GdMnGe2O7 (Cmme) was studied in r2SCAN+U, where its hole mass parallel to the c-axis equals 1.4 m0, its b-axis hole effective mass equals 2.1 m0 and its hole mass along the a-axis equals 11 m0.
C18H20N8NiO2 (#2) was studied in r2SCAN+rVV10, where its electric field gradient Vzz at Ni equals -6.32 ×10²¹ V/m², its EFG asymmetry parameter η at the Ni site equals 0.07, its magnitude of CQ(Ni) equals 24.8 MHz, its max. NQR freq. (Ni) equals 12.4 MHz, its electric field gradient Vzz at O equals -16.5 ×10²¹ V/m² and its EFG asymmetry parameter η at the O site equals 0.93.
FeCm4OS6 (P63mc) was studied in r2SCAN, where its O 2p orbital occupancy per atom equals 4.8, its occupied O 2p band center relative to the valence band maximum equals -4.39 eV, its S 3p orbital occupancy per atom equals 4.7 and its occupied S 3p band center relative to the valence band maximum equals -2.86 eV.
BaCa2Bi2O7 (#139) was studied in r2SCAN, where its O 2p orbital occupancy per atom equals 5.1 and its oxygen 2p band centre (filled states only, Fermi level at zero) equals -3.05 eV.
Sr2Ag4SnSb3 (#115) was studied in r2SCAN+rVV10, where its N_4d(EF) of Sr in states/(eV·Sr atom) equals 0.21, its N_4d(EF) of Ag in states/(eV·Ag atom) equals 0.086, its N_5s(EF) of Sn in states/(eV·Sn atom) equals 0.10, its N_5p(EF) of Sn in states/(eV·Sn atom) equals 0.44, its N_5s(EF) of Sb in states/(eV·Sb atom) equals 0.023 and its N_5p(EF) of Sb in states/(eV·Sb atom) equals 0.50.
Within r2SCAN, PbZrS3 (#62) is found to have a first-neighbor distance r(Zr–S) of 2.52 Å and a first-neighbor distance r(Pb–S) of 2.73 Å.
Within PBEsol, Li4B4TeSSe6 (P1) is found to have a cell volume per atom of 18 Å³/atom.
Within r2SCAN+rVV10, Zn(O2)F2 (#13) is found to have a magnetic moment per atom of 0.0 μB/atom.
YSc3Ga2N6 (P2/m) was studied in rVV10, where its average electron effective mass equals 0.26 m0.
Within r2SCAN+U, YCr2O6 (#162) is found to have a Bader volume averaged over Y sites of 12.7 Å³, a Bader volume averaged over Cr sites of 6.4 Å³ and a Bader volume averaged over O sites of 12.7 Å³.
Within r2SCAN+U, Mn3O5 (#2) is found to have a single-crystal elastic constant C44 of 69.6 GPa, a single-crystal elastic constant C55 of 71.8 GPa, a single-crystal elastic constant C66 of 62.3 GPa, a single-crystal elastic constant C14 of 19.0 GPa, a single-crystal elastic constant C15 of 20.2 GPa and a single-crystal elastic constant C16 of -7.5 GPa.
ScZrRhZn (F-43m) was studied in r2SCAN, where its ε1 at 633 nm equals -0.74 and its ε2 at 633 nm equals 8.7.
Within r2SCAN, La2MgIrO6 (#14) is found to have a Pugh ratio (K/G) of 2.41, a compressional wave velocity of 5.60 km/s, a transverse sound velocity of 2.89 km/s, a vm of 3.24 km/s, a Debye temperature (ΘD) of 416 K and a κph,min of 1.2 W/m·K.
Within r2SCAN, BaIr (#194) is found to have an ε1 at 633 nm of -2.7 and an ε2 at 633 nm of 9.0.
KSnO3 (#99) was studied in r2SCAN-L, where its density of states N(E) averaged over approximately EF ± 0.2 eV equals 1.335 states/eV per atom.
Within r2SCAN, ZrNiP2 (#129) is found to have a modulus of rigidity of 82 GPa and an E of 211 GPa.